Simulation summary

alpha-sodium thioantimonate
functional: DFT (PBE)
remark: the highest polar mode's
ν_TO(Γ): 373 cm-1

amorphous Hf54La46 oxynitride with 33% N
functional: r2SCAN+rVV10
remark: a learned potential made the glass
constant-volume specific heat (harmonic approximation, 100 K): 0.134 kJ/(kg K)
constant-volume specific heat (harmonic approximation, 150 K): 0.187 kJ/(kg K)
constant-volume specific heat (harmonic approximation, 200 K): 0.226 kJ/(kg K)
constant-volume specific heat (harmonic approximation, 250 K): 0.255 kJ/(kg K)
constant-volume specific heat (harmonic approximation, 300 K): 0.274 kJ/(kg K)
constant-volume specific heat (harmonic approximation, 400 K): 0.299 kJ/(kg K)

LaCuSi in P-6m2
functional: DFT (r2SCAN)
Re ε_r at 633 nm wavelength: 3.0
imaginary part of the relative permittivity at 633 nm: 14

tetragonal magnesium bismuthate in P42/mnm, tetragonal, substitutional Cr impurity at the Mg site (Cr_{Mg})
functional: r2SCAN with HSE06 band edges
remark: further charges may be stable
N_unpaired (q = +3): 1
N_unpaired (q = +2): 2

trigonal KSTl in P3m1, trigonal
functional: PET-OMat-S (machine-learned potential)
lowest optical phonon frequency at Γ (imaginary shown as negative): 76.99 cm-1

monoclinic InNi2Sb3 in P21, monoclinic
functional: r2SCAN+rVV10
E_f: -0.2 eV per atom

monoclinic KNpRb2Se4 in P2/m, monoclinic
functional: r2SCAN+rVV10 shifted to the HSE06 gap
zero-frequency electronic refractive index: 2.54
electronic contribution to the dielectric constant: 6.43
refractive index at a wavelength of 589 nm: 2.31
static electronic birefringence: 0.466
Δn(589 nm): 0.372
E_onset (direct absorption, α = 1/μm): 1.06 eV

monoclinic potassium hexabromotellurate
functional: r2SCAN+rVV10
K_0: 15 GPa

cubic Al16Os7Ti6 in Fm-3m, cubic
functional: DFT (r2SCAN)
D(E_F): 0.55 per eV per atom

monoclinic BiIn2MnS6 in P21/m, monoclinic
functional: r2SCAN+rVV10
K/μ: 2.02
speed of sound (longitudinal): 3.59 km/s
transverse sound velocity: 1.96 km/s
average speed of sound: 2.19 km/s
T_D: 225 K
κ_min: 0.50 W/(m K)

monoclinic Ag2HgS2Se2Sn in C2, monoclinic
functional: r2SCAN+rVV10
E_f: -0.3 eV per atom

monoclinic BaCoCuF6 in C2, monoclinic
functional: r2SCAN+U shifted to the HSE06 gap
E_onset (direct absorption, α = 1/μm): 3.56 eV
computed absorption onset relative to the band gap: 0.00 eV
direct contribution to the absorption coefficient at 589 nm: 0.00 per μm
theoretical maximum power conversion efficiency of a 0.5 μm thick solar cell from direct absorption: 0.8 %

monoclinic calcium metaphosphate in Cc, monoclinic, self-trapped hole
functional: DFT (r2SCAN)
E_ST: 1.01 eV
level energy relative to the VBM (E − E_VBM): 2.70 eV
structural distortion energy ΔE_dist: 1.69 eV
activation energy for hopping: 0.51 eV

rhombohedral CuLaPdZn in R3m, rhombohedral
functional: PET-OMat-S (machine-learned potential)
volume per atom: 20 Å3/atom

CaAuGa6 in P4/mmm, (001) surface, ending in Ga over 2 Ga
functional: DFT (r2SCAN)
work function Φ: 4.3 eV

SrAuScTe3 in Cmcm
functional: r2SCAN+rVV10
E_f: -1.2 eV per atom

tetragonal CsRbS in P4/nmm, tetragonal
functional: hybrid DFT (HSE06)
E_f: -1.0 eV per atom

Y5Mg4Zn in P4/mmm
functional: DFT (r2SCAN)
Y–Zn nearest-neighbor distance: 3.13 Å
Y–Mg nearest-neighbor distance: 3.28 Å

orthorhombic AcCsO4Si in Pnma, orthorhombic
functional: DFT (r2SCAN)
rigidity modulus: 23 GPa
Young's modulus: 60 GPa

rhombohedral Bi3O6Sc in R-3, rhombohedral, start: r²SCAN
functional: GW (G0W0@r2SCAN)
computed band gap: 3.2 eV

Fe-langasite Fe3O14SbSi2Sr3
functional: r2SCAN+U
electron effective mass along c: 3.0 m_e

orthorhombic Cr2Ir3V in Cmmm, orthorhombic
functional: DFT (r2SCAN)
second-order elastic constant C11: 387 GPa
second-order elastic constant C12: 168 GPa
second-order elastic constant C13: 206 GPa
second-order elastic constant C22: 402 GPa
second-order elastic constant C23: 196 GPa
second-order elastic constant C33: 405 GPa

triclinic In14La16O48RuSn in P-1, triclinic
functional: r2SCANh
computed band gap: 1.9 eV

monoclinic PtS3SeSn in Cm, monoclinic, sheet, 1-layer slab
functional: HSE06+D3(BJ)
computed band gap: 2.2 eV

TlCe(SO4)2 in R-3m
functional: r2SCAN+U shifted to the HSE06 gap
zero-frequency electronic refractive index: 1.70
electronic contribution to the dielectric constant: 2.88
refractive index at a wavelength of 589 nm: 1.71
static electronic birefringence: 0.004
Δn(589 nm): 0.004
V-number: 74

monoclinic CoRh4 in C2/m, monoclinic
functional: DFT (r2SCAN)
volume per atom: 13 Å3/atom

rhombohedral Ba2O32Ta15 in R-3, rhombohedral
functional: DFT (r2SCAN)
second-order elastic constant C33: 206.8 GPa
second-order elastic constant C44: 78.40 GPa
VRH Poisson's ratio: 0.272
polycrystalline P-wave velocity: 5.202 km/s
polycrystalline transverse sound velocity: 2.913 km/s
Debye temperature from elastic wave velocities: 413.0 K

orthorhombic rhodium vanadate in Cmmm, orthorhombic
functional: DFT (r2SCAN)
ε_2 at 0.5 eV excluding the intraband (Drude) term: 9.4
ε_2 at 0.75 eV excluding the intraband (Drude) term: 8.0
ε_2 at 1 eV excluding the intraband (Drude) term: 11
ε_2 at 1.25 eV excluding the intraband (Drude) term: 9.2
ε_2 at 1.5 eV excluding the intraband (Drude) term: 11
ε_2 at 2 eV excluding the intraband (Drude) term: 12

Sc2RuCu in P4/mmm
functional: DFT (r2SCAN)
worst-axis resistivity scaling figure of merit ρ_0 × λ: 11.9 ×10⁻¹⁶ Ω m²

trigonal AgAl2 in P3m1, trigonal
functional: DFT (r2SCAN)
Ag 4d contribution to N(E_F) in states per eV per Ag atom: 0.058
Al 3p contribution to N(E_F) in states per eV per Al atom: 0.23

Ag3Sc2SnSe6 in C2/m
functional: DFT (r2SCAN)
unscreened free-carrier plasma energy ħω_p: 1.83 eV
lowest bare plasma energy over all polarisations: 1.13 eV
energy of the lowest-lying plasmon: 0.51 eV
threshold photon energy ħω_ib for interband absorption: 0.58 eV
width of the transparent region above the plasmon frequency: 0.07 eV
solar absorptivity of the opaque material: 67 %

monoclinic AlBiIn2Se6 in C2/c, monoclinic
functional: r2SCAN+rVV10
rigidity modulus: 8.3 GPa
Young's modulus: 21.3 GPa
Poisson's ratio (μ): 0.28
theoretical density: 5.38 g/cm3
bulk modulus under hydrostatic loading: 12.7 GPa
universal elastic anisotropy (A_U): 2.9